DFT results

| compound | space group | system | functional | result |
|---|---|---|---|---|
| ScPd$_4$Au$_5$ | P-1 | (001)-oriented surface, 6.1 Å thin film | DFT (r2SCAN) | electronic DOS in a window of about ±0.2 eV centered on the Fermi energy 0.302 states/eV per atom |
| NaLa$_2$OsO$_6$ | P2$_1$/c | - | DFT (r2SCAN) | magnetization M 0.00 μB/atom |
| Y$_8$As$_3$PSe$_4$ | R-3m | - | DFT (r2SCAN) | ΔH$_f$ -2.00 eV atom⁻¹ |
| Ge$_2$Se$_3$S | Cm | n-type conduction | HSE06 + spin-orbit coupling | thermopower S with 1e+18 carriers/cm³ at 600 K -498 μV K⁻¹; thermopower S with 1e+19 carriers/cm³ at 600 K -302 μV K⁻¹; thermopower S with 1e+20 carriers/cm³ at 600 K -129 μV K⁻¹ |
| CdZn$_3$Se$_4$ | P-43m | - | DFT (r2SCAN) | average linear coefficient of thermal expansion (CTE) at 1000 K 8.1 10⁻⁶/K; average linear coefficient of thermal expansion (CTE) at 1300 K 8.2 10⁻⁶/K |
| CsSrCuF$_6$ | Imma | - | DFT (r2SCAN) | magnetization M 0.00 μB/atom |
| CePd2Al3 | P6/mmm | - | DFT (r2SCAN) | volumetric mass density 6.63 g cm⁻³ |
| Cu$_2$CdSnSe$_2$S$_2$ | Fmm2 | Co-on-Sn substitution, at the allowed chemical potentials that minimize its formation energy | r2SCAN with HSE06 band edges | defect formation energy at the valence band maximum (q = -1) 1.50 eV; defect formation energy at the valence band maximum (q = -2) 2.40 eV |